Calculations on RhIr5 (space group P4/mmm) with DFT-r2SCAN yield a Rh 4d PDOS per atom integrated over occupied states of 8.2, a barycentre of the filled part of the Rh 4d band referenced to the Fermi energy of -3.29 eV, an Ir 5d PDOS per atom integrated over occupied states of 7.8 and a barycentre of the filled part of the Ir 5d band referenced to the Fermi energy of -3.97 eV.
With DFT-r2SCAN, we obtain for RbNa2AgF8 (space group P-1) a distance to the convex hull of 52 meV per atom, an E_coh per atom of 3.01 eV per atom and a ρ of 3.52 g cm⁻³.
Calculations on Ti3CBi (space group Pm-3m) with DFT-r2SCAN (remark: the magnetic order is undecided) yield a net spin moment of 0.5 μB/atom.
Calculations on LiHo3Ge2O8F2 (space group C2/c) with DFT-r2SCAN yield a mean phonon frequency ⟨ω⟩ for Li atoms of 301 cm-1, a mean phonon frequency ⟨ω⟩ for Ho atoms of 141 cm-1, a mean phonon frequency ⟨ω⟩ for Ge atoms of 303 cm-1, a mean phonon frequency ⟨ω⟩ for O atoms of 463 cm-1 and a mean phonon frequency ⟨ω⟩ for F atoms of 265 cm-1.